ScIn2Ga in P4/mmm / r²SCAN / cell volume V (Z = 1) 83.32 Å³ / volume per atom 20.83 Å³
TaRhCu in Cmcm, No. 63 / r²SCAN / cell volume V 178.3 Å³ / number of atoms in the cell 12 / volume per atom 14.86 Å³
SrBi₂O₄ in P4₂/mbc, No. 135 / r2SCAN+rVV10 / cell volume V 600.6 Å³ / number of formula units Z 4
KPdVF7 in C2/c / r2SCAN+U / cell volume V (40 atoms) 673.2 Å³